Ca₃Hf₂TiAs₆ (space group C2/m) by DFT-r2SCAN → states at Fermi level with spin-orbit coupling 0.15 per eV per atom
Y₂Ir₃CuAl₄ (space group P-4m2) by DFT-r2SCAN → states at Fermi level with spin-orbit coupling 0.58 per eV per atom, cohesive energy with spin-orbit coupling 5.38 eV/atom
CaAuP (space group P63/mmc) by DFT-r2SCAN → states at Fermi level with spin-orbit coupling 0.05 per eV per atom
ScHf₅Rh₆ (space group Cmmm) by DFT-r2SCAN → states at Fermi level with spin-orbit coupling 0.83 per eV per atom, cohesive energy with spin-orbit coupling 6.39 eV/atom
HfAs₂ (space group I4/mcm) by DFT-r2SCAN → states at Fermi level with spin-orbit coupling 0.14 per eV per atom
SrIrZn₃ (space group C2/m) by DFT-r2SCAN → states at Fermi level with spin-orbit coupling 0.46 per eV per atom
Na₃TiV₂Te₆ (space group C2/m) by r2SCAN+rVV10 → states at Fermi level with spin-orbit coupling 0.25 per eV per atom
Ca₂Au₃Al₄Si (space group P-4m2) by DFT-r2SCAN → states at Fermi level with spin-orbit coupling 0.40 per eV per atom
CaY₂CBi (space group P4/mmm) by DFT-r2SCAN → states at Fermi level with spin-orbit coupling 0.42 per eV per atom
HfPd₉In₂ (space group P4/mmm) by DFT-r2SCAN → states at Fermi level with spin-orbit coupling 0.46 per eV per atom
Mg4IrPtSn2 (space group P-6m2) by DFT-r2SCAN → states at Fermi level with spin-orbit coupling 0.16 per eV per atom
Ni₂PtGa (space group P4/mmm) by DFT-r2SCAN → states at Fermi level with spin-orbit coupling 0.49 per eV per atom
YCo4Sn2Ge4 (space group I-42m) by DFT-r2SCAN → states at Fermi level with spin-orbit coupling 0.36 per eV per atom
TiVSn (space group I4/mmm) by DFT-r2SCAN → states at Fermi level with spin-orbit coupling 0.50 per eV per atom
Ta₂MoMn (space group Fm-3m) by DFT-r2SCAN → states at Fermi level with spin-orbit coupling 0.42 per eV per atom
NaNiPuSe₃ (space group Cmcm) by DFT-r2SCAN → states at Fermi level with spin-orbit coupling 0.59 per eV per atom
Ho₆MnBi₂ (space group P-62m) by r2SCAN+rVV10 (remark: 4f levels left out) → states at Fermi level with spin-orbit coupling 0.36 per eV per atom
TaMnB (space group P-62m) by DFT-r2SCAN → states at Fermi level with spin-orbit coupling 0.36 per eV per atom, cohesive energy with spin-orbit coupling 6.22 eV/atom
La₄IrIn₃ (space group P4/mmm) by DFT-r2SCAN → states at Fermi level with spin-orbit coupling 0.71 per eV per atom
NbFeOsGa (space group F-43m) by DFT-r2SCAN → states at Fermi level with spin-orbit coupling 0.65 per eV per atom
ScFeOs (space group Imma) by DFT-r2SCAN → states at Fermi level with spin-orbit coupling 0.48 per eV per atom, cohesive energy with spin-orbit coupling 5.84 eV/atom
Y₇C₂Sb₃ (space group Cmmm) by DFT-r2SCAN → states at Fermi level with spin-orbit coupling 0.53 per eV per atom
Ti4PtBi2 (space group I4/mcm) by DFT-r2SCAN → states at Fermi level with spin-orbit coupling 0.56 per eV per atom
Li2ScSbO (space group P4/mmm) by DFT-r2SCAN → states at Fermi level with spin-orbit coupling 0.02 per eV per atom